Calculated properties

AsNbS₄ (P-6m2) by PBE+D3(BJ) => conventional cell volume 114.3 Å³, number of atoms in the cell 6
Ca3NSb (Pm-3m) by MACE-MPA-0 (machine-learned potential) => conventional cell volume (5 atoms) 115.4 Å³
GdBi₃O₆ (Ia-3) by r2SCAN+rVV10 => conventional cell volume (80 atoms) 1326 Å³
Co2RhSi (P-3m1) by DFT-r2SCAN => unit-cell volume (Z = 20) 966.4 Å³